Calculated properties

HSE06 gives ScRhPb (space group No. 62) a heat of formation of -0.70 eV per atom.
PBEsol predicts that Pr2PdGa7 (space group P-4m2) has a heat of formation of -0.61 eV per atom.
r2SCAN+rVV10 gives KPb5GaO12 (space group C2/m) a heat of formation of -1.22 eV per atom.
SevenNet-l3i5 (machine-learned potential) predicts that Co4N3 (space group I4/mmm) has a heat of formation of 0.26 eV per atom.
MACE-MPA-0 (machine-learned potential) gives Mg4ZnS2Te3 (space group Imm2) a heat of formation of -0.97 eV per atom.
PBEsol gives HfTi3Se8 (space group No. 1) a heat of formation of -1.04 eV per atom.
HSE06 gives La2FeGaC (space group No. 123) (remark: doubtful) a heat of formation of -0.28 eV per atom.
r²SCAN gives Ag2CoNiAl4 (space group P4mm) a heat of formation of -0.31 eV per atom.